CaF2-type PtAl$_{2}$ was studied in LDA, where its unit cell volume (Z = 4) equals 200.8 Å³.
KNbO2 in P63/mmc was studied in r2SCANh, where its conventional cell volume equals 100.2 Å³ and its number of formula units Z equals 2.
Within SCAN+rVV10, C1 Ge2 Si5 in Amm2 is found to have a unit cell volume of 287.5 Å³ and a number of atoms in the cell of 16.
Hf1 Si1 in C2/c was studied in OFR2, where its volume of the unit cell equals 133.2 Å³ and its number of atoms in the cell equals 8.
Within r2SCAN+rVV10, CsCeMnSe3 in Cmcm is found to have a cell volume V of 773.8 Å³ and a number of atoms in the cell of 24.
Within r²SCAN, In2 Te3 in R-3c is found to have a unit cell volume (hexagonal axes, Z = 6) of 984.6 Å³.
Within r2SCAN+rVV10, B1 P1 Si2 in P222$_{1}$ is found to have a conventional cell volume (Z = 2) of 123.6 Å³.
Within r²SCAN, Ag2 Ge1 Sn1 Sr1 in Imm2 is found to have a unit cell volume (Z = 2) of 233.0 Å³ and a volume per atom of 23.30 Å³.
Hf1 O8 Si1 Ti1 Zr1 in I-4m2 was studied in MACE-MPA-0 (machine-learned potential), where its volume of the conventional unit cell equals 285.8 Å³ and its number of formula units Z equals 2.
O8 P2 Sr1 Zr1 in P-3m1 was studied in MACE-MPA-0+D3(BJ) (machine-learned potential), where its cell volume V equals 172.3 Å³, its number of atoms in the cell equals 12 and its volume per atom equals 14.36 Å³.
Within r2SCAN+U, SrFeP2O7 in P21/c is found to have a cell volume (Z = 4) of 565.8 Å³ and a volume per atom of 12.86 Å³.
Tl8Al in I4/mmm was studied in PET-OMat-S (machine-learned potential), where its volume of the unit cell equals 540.3 Å³ and its number of formula units Z equals 2.
Within r²SCAN, V2Tc in I4/mmm is found to have a unit cell volume (6 atoms) of 80.46 Å³.
Within r²SCAN, Ni2AuAl in P4/mmm is found to have a unit cell volume (4 atoms) of 50.94 Å³.
Within r²SCAN, Ga2 Nb1 O8 Ta1 in P2 is found to have a unit-cell volume of 127.2 Å³ and a number of formula units Z of 1.
Within HSE06, Bi1 Ca6 Ge8 O24 in C2 is found to have a unit-cell volume (156 atoms) of 1892 Å³.
Ge1 S2 in I-42d was studied in r²SCAN, where its unit-cell volume equals 290.6 Å³ and its number of atoms in the cell equals 12.
Ba2 Ga1 In3 Pt4 in P-4m2 was studied in r²SCAN, where its unit cell volume equals 238.5 Å³ and its number of formula units Z equals 1.
Within PBEsol, Mg3ZnO4 in C2/m is found to have a volume of the unit cell of 150.9 Å³ and a number of atoms in the cell of 16.
Ba2 P1 in Fm-3m was studied in r²SCAN, where its volume of the unit cell (12 atoms) equals 452.9 Å³.
Zr3TiSnAl3 in Pm was studied in PBE, where its cell volume V equals 154.8 Å³ and its number of atoms in the cell equals 8.
Within r2SCAN+rVV10, Cl2 O8 Tc3 in C2/m is found to have a volume of the unit cell of 430.0 Å³, a number of formula units Z of 2 and a volume per atom of 16.54 Å³.
Within optB88-vdW, Al2InGaSe6 in P-3m1 is found to have a volume of the conventional unit cell of 249.5 Å³ and a number of formula units Z of 1.
Within SevenNet-l3i5 (machine-learned potential), Ca2 In9 La1 in I4/mmm is found to have a unit-cell volume of 1292 Å³ and a number of atoms in the cell of 48.